First-principles data

Within r2SCAN meta-GGA, monoclinic BK₂LiS₃ (C2) is found to have an energy above hull of 0.0 meV/atom, a cohesive energy of 3.85 eV/atom and a density of 1.92 g/cm³.

Li3AlF6 (C2/c) was studied in r2SCAN meta-GGA, where its energy above hull equals 0.0 meV/atom, its cohesive energy equals 4.84 eV/atom and its density equals 2.80 g/cm³.

monoclinic Na₃Nd₂PmTe₆ (C2/m) was studied in r2SCAN+rVV10 (remark: 4f levels left out), where its energy above hull equals 0.0 meV/atom, its density equals 5.37 g/cm³ and its formation energy with spin-orbit coupling equals -1.566 eV/atom.

Within r2SCAN meta-GGA, orthorhombic CsO₆PuTe (Imma) is found to have an energy above hull of 0.0 meV/atom, a cohesive energy of 4.65 eV/atom, a density of 6.48 g/cm³ and a formation energy with spin-orbit coupling of -2.103 eV/atom.

orthorhombic Br₄CsGaK₂ (Cmcm) was studied in r2SCAN+rVV10, where its energy above hull equals 129 meV/atom, its cohesive energy equals 3.01 eV/atom and its density equals 3.33 g/cm³.

LiSr2PuSe4 (P2/m) was studied in r2SCAN+rVV10, where its energy above hull equals 54 meV/atom, its cohesive energy equals 4.51 eV/atom, its density equals 5.62 g/cm³ and its formation energy with spin-orbit coupling equals -2.000 eV/atom.

trigonal CaClHO (P3m1) was studied in r2SCAN+rVV10, where its energy above hull equals 24 meV/atom, its cohesive energy equals 4.55 eV/atom and its density equals 2.42 g/cm³.

Within r2SCAN meta-GGA, trigonal CsO₈Se₂Y (P-3m1) is found to have an energy above hull of 9 meV/atom, a cohesive energy of 4.41 eV/atom and a density of 3.47 g/cm³.

Within r2SCAN meta-GGA, rhombohedral CrH₆Li₃ (R-3c) is found to have an energy above hull of 23 meV/atom, a cohesive energy of 2.53 eV/atom and a density of 1.46 g/cm³.

Within r2SCAN+U+rVV10, monoclinic Br₂IMnTl (P2₁/m) is found to have an energy above hull of 70 meV/atom, a density of 5.41 g/cm³ and a formation energy with spin-orbit coupling of -0.935 eV/atom.

Within r2SCAN meta-GGA, hexagonal Ca₃MnN₃ (P6₃/m) is found to have an energy above hull of 24 meV/atom, a cohesive energy of 4.43 eV/atom and a density of 3.25 g/cm³.

trigonal Ca₃SeTe₂ (P-3m1) was studied in r2SCAN+rVV10, where its energy above hull equals 18 meV/atom, its cohesive energy equals 4.44 eV/atom, its density equals 4.22 g/cm³ and its formation energy with spin-orbit coupling equals -2.038 eV/atom.